DFT results

Ti₁₂InGa₃ [Pmmm] / DFT (r2SCAN) / largest spin moment within a sphere 0.63 μB
CsUSe₂F [P2₁/m] / r2SCAN+rVV10 / largest spin moment within a sphere 1.61 μB
Cm₂SeF₄ [R-3m] / DFT (r2SCAN) / largest spin moment within a sphere 6.46 μB
Sc₂Cr₄Al₃C₃ [C2/c] / DFT (r2SCAN) / largest spin moment within a sphere 1.38 μB / best other order less best altermagnet -33 meV per magnetic atom